Y₄RuPt₃ (space group P4/mmm), recoil-free γ-ray resonance absorption by ruthenium-99
functional: DFT (r2SCAN)
δIS (Ru, rel. to Ru metal): -0.15 mm/s
electric quadrupole interaction parameter eQV_zz for ruthenium: 0.27 mm/s
Ru-site Vzz: 3.53 ×10²¹ V/m²
EFG asymmetry parameter η at the Ru site: 0.00

URuSb₂ (space group P4/nmm), recoil-free γ-ray resonance absorption by ruthenium-99
functional: DFT (r2SCAN)
δIS (Ru, rel. to Ru metal): -0.51 mm/s
electric quadrupole interaction parameter eQV_zz for ruthenium: -0.27 mm/s
Ru-site Vzz: -3.43 ×10²¹ V/m²
EFG asymmetry parameter η at the Ru site: 0.00

ZrRuIrGa (space group F-43m), 99Ru Mössbauer spectrum
functional: DFT (r2SCAN)
δIS (Ru, rel. to Ru metal): -0.55 mm/s
electric quadrupole interaction parameter eQV_zz for ruthenium: 0.00 mm/s

VMnRuSi (space group F4̄3m), recoil-free γ-ray resonance absorption by ruthenium-99
functional: DFT (r2SCAN)
δIS (Ru, rel. to Ru metal): -0.15 mm/s
electric quadrupole interaction parameter eQV_zz for ruthenium: 0.00 mm/s

Ru₂GaAs (space group P4/mmm), recoil-free γ-ray resonance absorption by ruthenium-99
functional: DFT (r2SCAN)
δIS (Ru, rel. to Ru metal): -0.67 mm/s
electric quadrupole interaction parameter eQV_zz for ruthenium: 0.04 mm/s
Ru-site Vzz: 0.55 ×10²¹ V/m²
EFG asymmetry parameter η at the Ru site: 0.00

GdRu₂Al₁₀ (space group Cmcm), recoil-free γ-ray resonance absorption by ruthenium-99
functional: DFT (r2SCAN)
δIS (Ru, rel. to Ru metal): -0.34 mm/s
electric quadrupole interaction parameter eQV_zz for ruthenium: 0.16 mm/s
Ru-site Vzz: 2.05 ×10²¹ V/m²
EFG asymmetry parameter η at the Ru site: 0.31

ScFeRu2C (space group P4/mmm), 99Ru Mössbauer spectrum
functional: DFT (r2SCAN)
δIS (Ru, rel. to Ru metal): -0.28 mm/s
electric quadrupole interaction parameter eQV_zz for ruthenium: -0.44 mm/s
Ru-site Vzz: -5.68 ×10²¹ V/m²
EFG asymmetry parameter η at the Ru site: 0.34

FeGaRuO6 (space group P-31c), 99Ru Mössbauer spectrum
functional: DFT (r2SCAN)
δIS (Ru, rel. to Ru metal): 0.26 mm/s
electric quadrupole interaction parameter eQV_zz for ruthenium: 0.56 mm/s
Ru-site Vzz: 7.20 ×10²¹ V/m²
EFG asymmetry parameter η at the Ru site: 0.00